Simulation summary

TmNiO3 (P21/c) by r²SCAN+U (remark: 4f moments left out) → logarithmic derivative of the magnetic moment with respect to volume 1.12, bulk modulus 202 GPa
Mg$_{2}$Sc$_{5}$ (I4/mmm, no. 139) by DFT (r2SCAN) → logarithmic derivative of the magnetic moment with respect to volume 0.19, bulk modulus 51.0 GPa
AlCa$_{2}$Ba (P4mm, no. 99) by DFT (r2SCAN) → logarithmic derivative of the magnetic moment with respect to volume 1.21, bulk modulus 19.8 GPa
IrSrBa$_{6}$ (C2/c, no. 15) by DFT (r2SCAN) → logarithmic derivative of the magnetic moment with respect to volume -0.72, bulk modulus 9.3 GPa
MnC4N6 (Pnnm, #58) by DFT (r2SCAN) → logarithmic derivative of the magnetic moment with respect to volume 0.00, bulk modulus 6.8 GPa
CrCoRh4Ga2 (P4/mmm) by DFT (r2SCAN) → logarithmic derivative of the magnetic moment with respect to volume 0.52, bulk modulus 214 GPa
Ni$_{2}$CuAgF$_{8}$ (Cmmm, no. 65) by r²SCAN+U → logarithmic derivative of the magnetic moment with respect to volume 0.10, bulk modulus 110 GPa
InAuTi$_{6}$ (Pm$\bar{3}$, no. 200) by DFT (r2SCAN) → logarithmic derivative of the magnetic moment with respect to volume 5.72, bulk modulus 124 GPa
Cu3Cr4S8 (R3m) by DFT (r2SCAN) → logarithmic derivative of the magnetic moment with respect to volume 0.60, bulk modulus 85.9 GPa
Co$_{7}$Fe (Fmmm, no. 69) by DFT (r2SCAN) → logarithmic derivative of the magnetic moment with respect to volume 0.44, bulk modulus 206 GPa
Ru$_{5}$WV$_{6}$ (Cmmm, no. 65) by DFT (r2SCAN) → logarithmic derivative of the magnetic moment with respect to volume 4.11, bulk modulus 257 GPa
C6H20CuNiO16 (P-1) by r²SCAN+U+rVV10 → logarithmic derivative of the magnetic moment with respect to volume 0.02, bulk modulus 24.6 GPa
Ta$_{2}$MnTe$_{4}$ (C2/m, no. 12) by DFT (r2SCAN) → logarithmic derivative of the magnetic moment with respect to volume 0.22, bulk modulus 62.0 GPa
Co$_{4}$NdB (P6/mmm, no. 191) by DFT (r2SCAN) (remark: 4f moments left out) → logarithmic derivative of the magnetic moment with respect to volume 1.41, bulk modulus 153 GPa
ZnSrBa (P4/mmm, no. 123) by DFT (r2SCAN) → logarithmic derivative of the magnetic moment with respect to volume 1.50
GaSc$_{2}$ (P6$_{3}$/mmc, no. 194) by DFT (r2SCAN) → logarithmic derivative of the magnetic moment with respect to volume 0.28, bulk modulus 77.0 GPa
ZnNi$_{3}$Ti$_{2}$ (P$\bar{3}$m1, no. 164) by DFT (r2SCAN) → logarithmic derivative of the magnetic moment with respect to volume 20.8, bulk modulus 172 GPa
IrNi$_{3}$V (Cm, no. 8) by DFT (r2SCAN) → logarithmic derivative of the magnetic moment with respect to volume 3.55, bulk modulus 247 GPa
InNi$_{4}$Sr (F$\bar{4}$3m, no. 216) by DFT (r2SCAN) → logarithmic derivative of the magnetic moment with respect to volume 2.39, bulk modulus 113 GPa
Sc3MgN (Pm) by DFT (r2SCAN) → logarithmic derivative of the magnetic moment with respect to volume -0.09, bulk modulus 72.1 GPa
MnTiN2 (I41/amd) by DFT (r2SCAN) → logarithmic derivative of the magnetic moment with respect to volume 0.64, bulk modulus 213 GPa
Ti5NbMn6 (Immm) by DFT (r2SCAN) → logarithmic derivative of the magnetic moment with respect to volume 5.47, bulk modulus 106 GPa
VCo9Al2 (P4/mmm) by DFT (r2SCAN) → logarithmic derivative of the magnetic moment with respect to volume 1.60, bulk modulus 145 GPa
Al$_{3}$FeHf$_{2}$ (R$\bar{3}$m, no. 166) by DFT (r2SCAN) → logarithmic derivative of the magnetic moment with respect to volume 1.21, bulk modulus 131 GPa
Ga$_{3}$Pr$_{5}$ (P4/ncc, no. 130) by DFT (r2SCAN) (remark: 4f moments left out) → logarithmic derivative of the magnetic moment with respect to volume 0.63
RuPdBaO$_{6}$ (P312, no. 149) by DFT (r2SCAN) → logarithmic derivative of the magnetic moment with respect to volume 0.04, bulk modulus 87.6 GPa
Pt$_{6}$IrFe (I4/mmm, no. 139) by DFT (r2SCAN) → logarithmic derivative of the magnetic moment with respect to volume 0.34, bulk modulus 268 GPa
Pd$_{3}$AgO$_{6}$ (Cmmm, no. 65) by DFT (r2SCAN) → logarithmic derivative of the magnetic moment with respect to volume 0.27, bulk modulus 193 GPa
In$_{3}$Rh$_{2}$Ba$_{4}$ (C2/m, no. 12) by DFT (r2SCAN) → logarithmic derivative of the magnetic moment with respect to volume -1.39, bulk modulus 28.3 GPa
Ga$_{4}$NiTi$_{5}$ (P4/mmm, no. 123) by DFT (r2SCAN) → logarithmic derivative of the magnetic moment with respect to volume 3.39, bulk modulus 130 GPa
Pt$_{2}$VTi (P4/mmm, no. 123) by DFT (r2SCAN) → logarithmic derivative of the magnetic moment with respect to volume 1.55, bulk modulus 214 GPa
CoCrP$_{2}$ (Pmn2$_{1}$, no. 31) by DFT (r2SCAN) → logarithmic derivative of the magnetic moment with respect to volume 1.63, bulk modulus 150 GPa